First-principles data

We ran r2SCAN with spin–orbit coupling on K2CdBrCl3 (Immm) and found that its band gap Eg including spin-orbit coupling (r2SCAN) is 3.57 eV.

We ran PBEsol+DMFT on the (110) facet of MnFe2CoPt2 (P4mm) (3.7 Å film) and found that its calculated bandgap is 0.00 eV.

We ran HSE06 with spin–orbit coupling on conduction electrons in AgSn2As3 (Cc) and found that its S at carrier concentration 1e+18 cm⁻³ and T = 300 K is -78 μV K⁻¹, its S at carrier concentration 1e+19 cm⁻³ and T = 300 K is -75 μV K⁻¹ and its S at carrier concentration 1e+20 cm⁻³ and T = 300 K is -53 μV K⁻¹.

We ran r2SCAN meta-GGA on Ca2Pd5Au12 (R-3m) and found that its electronic density of states N(EF) with SO coupling is 0.31 per eV per atom.

We ran the study of a defect in HSE06 (with r2SCAN's lattice and size correction) on a carbon atom occupying a nitrogen lattice site (CN) in LiMgN (lithium magnesium nitride) (Pnma) and found that its HSE06 donor ionization energy is 2.79 eV, its HSE06 defect acceptor level above the VBM is 1.53 eV and its deepest defect level from the nearest band edge (HSE06) is 1.53 eV.

We ran r2SCAN meta-GGA on Eu2Pt2O7 (Fd-3m) and found that its Im ε_inter at ħω = 3 eV is 2.9 and its Im ε_inter at ħω = 5 eV is 6.3.

When a (110)-oriented film of Ca3Ga4Si2 (about 8 Å thick (on the ordered crystal's own axes), with Y for the outermost Ca) is calculated with HSE06 hybrid DFT (remark: doubtful: this k-mesh is coarse for a metal), the electron work function is 4.29 eV.

When F on S's site in Zn3P2S8 (P-4n2) (site 8i at 0.03 0.24 0.37) is calculated with DD-RSH-CAM, the (-1/+1) defect level above the top of the valence band is 2.44 eV and the (-1/+1) defect level below the bottom of the conduction band is 1.62 eV.

We ran r2SCAN+rVV10 shifted to the HSE06 gap on C6H6N2O4 (Pc) and found that its static index of refraction (electronic only) is 1.73, its high-frequency relative permittivity is 2.99, its real part of the complex refractive index at 589 nm is 1.77, its zero-frequency electronic birefringence Δn(0) is 0.192, its Δn(589 nm) is 0.224 and its constringence is 27.

We ran r2SCAN+rVV10 with HSE06 band edges on a fluorine atom occupying an oxygen lattice site (FO) in C15H15NO8 (P-1) (site 2i at 0.05 0.11 0.1) and found that its (0/+1) defect level above the top of the valence band is 1.33 eV and its (0/+1) defect level below the bottom of the conduction band is 1.94 eV.

We ran r2SCAN+rVV10 with HSE06 band edges on a selenium atom occupying a chlorine lattice site (SeCl) in Be2Te7Cl6 (Pnnm) (site 8h at 0.14 0.15 0.15) and found that its (0/+1) defect level above the top of the valence band is 0.42 eV, its (0/+1) defect level below the bottom of the conduction band is 1.38 eV, its (-1/0) defect level above the top of the valence band is 0.54 eV and its (-1/0) defect level below the bottom of the conduction band is 1.26 eV.

We ran r2SCAN meta-GGA on the (010) facet of beta-C2S and found that its γ_surf is 1.00 J/m2.

We ran HSE06 hybrid DFT on C15H16BrNO4 (P21) and found that its calculated bandgap is 4.87 eV.

When GdRu4B4 (I4_1/acd) is calculated with r2SCAN meta-GGA, the g(EF) is 0.75 per eV per atom.

When LaTaO4 (lanthanum orthotantalate) (Cmc2_1) (-3% biaxial strain in the (100) plane) is calculated with PET-MAD-S 1.6 (machine-learned potential), the lowest optical phonon frequency at Γ (imaginary shown as negative) is -54.28 cm-1.

When CsPb(CO3)F (cesium lead fluorocarbonate) (P-6m2) is calculated with r2SCAN meta-GGA, the Kurtz–Perry effective second-harmonic generation coefficient dKP is 5.56 pm/V, the d_max for E(2ω) ∥ E(ω) is 8.06 pm/V and the Miller's delta is 0.554 pm/V.

We ran HSE06 hybrid DFT on Fr2RbHg2F7 (I4/mmm) and found that its calculated bandgap is 3.01 eV.

When PuBr2Cl2 (Cmmm) is calculated with r2SCAN+D4, the energy of the isolated chain relative to the most stable bulk phase is 179 meV/Å.

We ran r2SCAN meta-GGA on Sc4Hf3TaN8 (R-3m) and found that its dNN(Ta–N) is 2.21 Å, its dNN(Hf–N) is 2.23 Å and its dNN(Sc–N) is 2.25 Å.

When As on Se's site in AgCuHgSiSe4 (I-4) is calculated with r2SCAN, against HSE06's band edges, the deepest defect level measured from the nearest band edge is 0.17 eV, the defect acceptor level above the valence band edge is 0.17 eV, the classical capture barrier is 0.60 eV and the acceptor-related emission peak energy is 0.55 eV.

When AuBiF4 (I4_1/amd) is calculated with HSE06 hybrid DFT, the lowest optical phonon frequency at Γ (imaginary shown as negative) is -64.39 cm-1.

When ScTiNO2 (Imma) is calculated with SCAN, the V/N is 10.7 Å^3/atom.

We ran RS-DDH on Rb2LiIrI6 (P-3m1) (at 4 GPa) and found that its calculated bandgap is 2.62 eV.

When YRu2GeSi (I4mm) is calculated with r2SCAN meta-GGA (remark: metallic, and in good metals electrons carry most of the heat), the electronic thermal conductivity LσT at 300 K (Wiedemann–Franz) is 41 W/m·K, the Pugh's ratio B/G is 1.97, the speed of longitudinal sound waves is 5.80 km s⁻¹, the speed of sound (transverse waves) is 3.19 km s⁻¹, the average speed of sound is 3.56 km s⁻¹, the T_Debye is 411 K and the lower limit of lattice thermal conductivity is 1.0 W/m·K.